Within r²SCAN+rVV10, Cu$_{2}$(SeO$_{4}$)F$_{2}$ in No. 68 is found to have a unit cell volume (Z = 4) of 445.7 Å³ and a volume per atom of 12.38 Å³.

Within r2SCAN, Ag6ZnO8 in Fm-3m is found to have a unit cell volume (60 atoms) of 931.8 Å³ and a volume per atom of 15.53 Å³.

LaRhNiSi$_{2}$ in No. 129 was studied in r2SCAN, where its unit cell volume (10 atoms) equals 166.9 Å³ and its volume per atom equals 16.69 Å³.

Within PET-OMAD-S (machine-learned potential), CuSn$_{2}$ in No. 140 is found to have a unit cell volume (12 atoms) of 242.8 Å³ and a volume per atom of 20.24 Å³.

Sc2OCl in P-3m1 was studied in HSE06+D3, where its unit cell volume equals 126.3 Å³ and its number of formula units Z equals 2.

Within r2SCAN, BaSr$_{2}$WO$_{6}$ in No. 146 is found to have a unit cell volume (hexagonal axes, 30 atoms) of 462.6 Å³.

Pb$_{3}$P$_{4}$ in No. 215 was studied in PBEsol, where its unit cell volume (Z = 1) equals 180.0 Å³.

Within r2SCAN, Zr2Be4H3 in P6/mmm is found to have a unit cell volume of 165.1 Å³ and a number of formula units Z of 2.